r²SCAN+rVV10 run on orthorhombic AuSbSe (space group Pca21, no. 29) finished: electron effective mass parallel to the layers = 0.25 m₀, electron density-of-states effective mass = 0.43 m₀, Nc at room temperature = 7.1e+18 per cm³, energy of the next conduction band above the lowest one = 0.42 eV, hole effective mass = 0.55 m₀, in-plane hole effective mass = 0.78 m₀
r²SCAN+rVV10 run on monoclinic HI2 (space group C2/m, no. 12) finished: reflection dip wavelength λ_dip = 530 nm, reflectivity at the dip = 9 %
r2SCAN run on triclinic KAg5F8 (space group P1, no. 1) finished: largest local spin moment inside an integration sphere = 0.46 μ_B
r²SCAN+U run on Ba2GdCu2CoO7 (space group Pmmm) finished: calculated bandgap energy = 0.1 eV